B2 MnZn (Pm-3m, No. 221) | DFT (r2SCAN) (remark: not the ground state; doubtful) | unit cell volume: 28.91 Å³ | number of atoms in the cell: 2 | volume per atom: 14.45 Å³